DFT results

crystal & space group & theory & result & lab value \\
\hline
ordered SrTe$_{0.25}$S$_{0.75}$ & Pm$\bar{3}$m & LDA & harmonic average of the effective mass of holes over crystal directions 0.382 m₀; polycrystalline shear modulus in the Voigt-Reuss-Hill approximation 32.28 GPa; Young's modulus (Voigt–Reuss–Hill average) 80.08 GPa; highest Gamma-point phonon wavenumber of the calculated cell 202.5 cm⁻¹; alloy formation enthalpy from the Fm$\bar{3}$m parent compounds SrS and SrTe 87.18 meV per atom; VRH Poisson's ratio 0.240 & - \\
γ-CuI & F$\bar{4}$3m & LDA & harmonic average of the effective mass of holes over crystal directions 0.343 m₀ & hole mass = 1.4 m_e (from emission band temperature shift, exciton-electron collision emission) \\